Calculated properties

r2SCAN+rVV10 predicts that TlScP2S7 [C2] has a gap slope with pressure of -50.1 meV/GPa, a theoretical gap slope with log volume of 1.23 eV, a theoretical least direct gap slope with log volume of 0.84 eV and a hydrostatic bulk modulus of 24.6 GPa.